{"compound": "KTaTe2", "space_group": "P63/mmc", "system": "temperature: 300, mass of: K, mass: 23.0", "method": "Boltzmann equation in PET-MAD, on a structure that the potential relaxed and DFT didn't, with K's mass set to 23", "mean lattice thermal conductivity at 300 K by the Boltzmann equation in a learned potential, with one element's mass changed [W/(m K)]": 3.58, "lattice thermal conductivity in its best direction at 300 K by the Boltzmann equation in a learned potential, with one element's mass changed [W/(m K)]": 4.28, "lattice thermal conductivity in its worst direction at 300 K by the Boltzmann equation in a learned potential, with one element's mass changed [W/(m K)]": 2.17, "ratio of the best direction's lattice thermal conductivity to the worst's at 300 K by the Boltzmann equation in a learned potential, with one element's mass changed": 1.97, "mean lattice thermal conductivity with one isotope of each element at 300 K by the Boltzmann equation in a learned potential, with one element's mass changed [W/(m K)]": 3.61, "mean width of the phonons, as a share of their frequency, at 300 K by the Boltzmann equation in a learned potential, with one element's mass changed [%]": 1.52}
{"compound": "GST124", "space_group": "#166", "system": "temperature: 300, grain: 20, mass of: Ge, mass: 24.3", "method": "Boltzmann equation in PET-MAD, on a structure that the potential relaxed and DFT didn't, with Ge's mass set to 24.3", "mean lattice thermal conductivity at 300 K by the Boltzmann equation in a learned potential, with one element's mass changed [W/(m K)]": 1.30, "lattice thermal conductivity in its best direction at 300 K by the Boltzmann equation in a learned potential, with one element's mass changed [W/(m K)]": 1.73, "mean lattice thermal conductivity with one isotope of each element at 300 K by the Boltzmann equation in a learned potential, with one element's mass changed [W/(m K)]": 1.30, "mean width of the phonons, as a share of their frequency, at 300 K by the Boltzmann equation in a learned potential, with one element's mass changed [%]": 5.50, "share of the lattice thermal conductivity that is tunnelling between modes at 300 K by the Boltzmann equation in a learned potential, with one element's mass changed [%]": 19.55, "share of the heat-carrying phonons' scattering that is by four-phonon collisions at 300 K by the Boltzmann equation in a learned potential, with one element's mass changed [%]": 9.9}